IrY5Se4 (space group I4/mmm) / r²SCAN / mean Bader charge on yttrium atoms 1.72 e / mean Bader charge on iridium atoms -2.30 e / mean Bader charge on selenium atoms -1.57 e
ordered GeTe0.8Se0.2 (space group C2/m) / r2SCAN+rVV10 / mean Bader charge on germanium atoms 0.48 e / mean Bader charge on tellurium atoms -0.42 e / mean Bader charge on selenium atoms -0.68 e
SrMgRu2O8 (space group P-3m1) / r²SCAN / mean Bader charge on strontium atoms 1.70 e / mean Bader charge on magnesium atoms 1.78 e / mean Bader charge on ruthenium atoms 2.14 e / mean Bader charge on oxygen atoms -0.97 e
UMoO6 (space group P21/c) / r²SCAN / mean Bader charge on uranium atoms 3.13 e / mean Bader charge on molybdenum atoms 2.77 e / mean Bader charge on oxygen atoms -0.98 e
Zn3Au12Mn (space group P-6m2) / r²SCAN / mean Bader charge on manganese atoms 1.09 e / mean Bader charge on gold atoms -0.27 e / mean Bader charge on zinc atoms 0.71 e
TaPd5Al (space group P4/mmm) / r²SCAN / mean Bader charge on tantalum atoms 1.61 e / mean Bader charge on palladium atoms -0.72 e / mean Bader charge on aluminum atoms 1.97 e
NiCa (space group R-3m) / r2SCAN+rVV10 / mean Bader charge on calcium atoms 0.99 e / mean Bader charge on nickel atoms -0.99 e
Zr2HfC3 (space group P-3m1) / r²SCAN / mean Bader charge on hafnium atoms 2.06 e / mean Bader charge on zirconium atoms 2.00 e / mean Bader charge on carbon atoms -2.02 e
Ca3Ag4In (space group P4/mmm) / r²SCAN / mean Bader charge on calcium atoms 1.35 e / mean Bader charge on silver atoms -1.01 e / mean Bader charge on indium atoms -0.02 e
Ru6Nb5Ta (space group Immm) / r²SCAN / mean Bader charge on tantalum atoms 1.29 e / mean Bader charge on niobium atoms 1.09 e / mean Bader charge on ruthenium atoms -1.12 e
FeCsBP3O11 (space group Pnma) / r2SCAN+U / mean Bader charge on cesium atoms 0.93 e / mean Bader charge on iron atoms 2.12 e / mean Bader charge on boron atoms 2.47 e / mean Bader charge on phosphorus atoms 3.91 e / mean Bader charge on oxygen atoms -1.57 e
WPd3Pt4 (space group I4/mmm) / r²SCAN / mean Bader charge on tungsten atoms 1.44 e / mean Bader charge on palladium atoms 0.00 e / mean Bader charge on platinum atoms -0.36 e
PtSr2Ba3 (space group Immm) / r²SCAN / mean Bader charge on barium atoms 0.82 e / mean Bader charge on strontium atoms -0.31 e / mean Bader charge on platinum atoms -1.85 e
Fe2Pd6Zn (space group Fmmm) / r²SCAN / mean Bader charge on iron atoms 0.80 e / mean Bader charge on palladium atoms -0.35 e / mean Bader charge on zinc atoms 0.47 e
Fe4Cr3 (space group I4/mmm) / r²SCAN / mean Bader charge on chromium atoms 0.29 e / mean Bader charge on iron atoms -0.21 e
SrCa2ZnSe4 (space group Cmcm) / r2SCAN+rVV10 / mean Bader charge on strontium atoms 1.55 e / mean Bader charge on calcium atoms 1.49 e / mean Bader charge on zinc atoms 0.76 e / mean Bader charge on selenium atoms -1.32 e
InZr6Mg (space group Pm-3) / r²SCAN / mean Bader charge on magnesium atoms 1.39 e / mean Bader charge on zirconium atoms 0.04 e / mean Bader charge on indium atoms -1.62 e
silver bismuth sulphide (space group I4_1/amd) / r²SCAN / mean Bader charge on silver atoms 0.47 e / mean Bader charge on bismuth atoms 1.37 e / mean Bader charge on sulfur atoms -0.92 e
WNiLa3O6S3 (space group P6_3/m) / r²SCAN / mean Bader charge on lanthanum atoms 2.14 e / mean Bader charge on nickel atoms 0.80 e / mean Bader charge on tungsten atoms 3.05 e / mean Bader charge on oxygen atoms -1.24 e / mean Bader charge on sulfur atoms -0.94 e
C9H16N2O4S (space group P21) / r2SCAN+rVV10 / mean Bader charge on carbon atoms 0.36 e / mean Bader charge on hydrogen atoms 0.15 e / mean Bader charge on oxygen atoms -1.30 e / mean Bader charge on nitrogen atoms -1.35 e / mean Bader charge on sulfur atoms 2.26 e
Pd4TiZr2As4 (space group Pm) / r²SCAN / mean Bader charge on zirconium atoms 1.71 e / mean Bader charge on titanium atoms 1.45 e / mean Bader charge on palladium atoms -0.44 e / mean Bader charge on arsenic atoms -0.77 e
AuAgCa2 (space group Amm2) / r²SCAN / mean Bader charge on calcium atoms 1.38 e / mean Bader charge on silver atoms -1.19 e / mean Bader charge on gold atoms -1.57 e
Rh5TiSc6 (space group Cmmm) / r²SCAN / mean Bader charge on scandium atoms 1.49 e / mean Bader charge on titanium atoms 0.41 e / mean Bader charge on rhodium atoms -1.88 e
Ag3YSe3 (space group R-3) / r²SCAN / mean Bader charge on silver atoms 0.29 e / mean Bader charge on yttrium atoms 1.96 e / mean Bader charge on selenium atoms -0.94 e
Sn7Y2La (space group Cmmm) / r²SCAN / mean Bader charge on lanthanum atoms 1.23 e / mean Bader charge on yttrium atoms 1.55 e / mean Bader charge on tin atoms -0.62 e
ordered Cd0.5Zn0.5O (space group Pmn2_1) / r²SCAN / mean Bader charge on cadmium atoms 1.20 e / mean Bader charge on zinc atoms 1.27 e / mean Bader charge on oxygen atoms -1.24 e
Hf2In (space group P63/mmc) / r²SCAN / mean Bader charge on hafnium atoms 0.66 e / mean Bader charge on indium atoms -1.32 e
InMgCa (space group P4/nmm) / r²SCAN / mean Bader charge on calcium atoms 1.35 e / mean Bader charge on magnesium atoms 1.26 e / mean Bader charge on indium atoms -2.61 e
InMnSrCl5 (space group C2/c) / r2SCAN+U+rVV10 / mean Bader charge on strontium atoms 1.63 e / mean Bader charge on manganese atoms 1.42 e / mean Bader charge on indium atoms 0.83 e / mean Bader charge on chlorine atoms -0.78 e
PSe (space group C2/m) / r2SCAN+rVV10 / mean Bader charge on phosphorus atoms 0.26 e / mean Bader charge on selenium atoms -0.26 e
Sn3Ce5 (space group I4/mcm) / r²SCAN / mean Bader charge on cerium atoms 1.05 e / mean Bader charge on tin atoms -1.75 e
K2Pb2O3 (space group I213) / r²SCAN / mean Bader charge on potassium atoms 0.82 e / mean Bader charge on lead atoms 1.12 e / mean Bader charge on oxygen atoms -1.30 e